Simulation summary

PdSi3P4 in I-42m, tetragonal by r²SCAN → CBM effective mass 0.45 m_e
SnSrF6 in R-3m, rhombohedral by r²SCAN → CBM effective mass 0.61 m_e
CsK2GaBr4 in Cmcm by r2SCAN+rVV10 → CBM effective mass 1.80 m_e
In2Se2S in Cm, monoclinic by rev-vdW-DF2 → CBM effective mass 0.09 m_e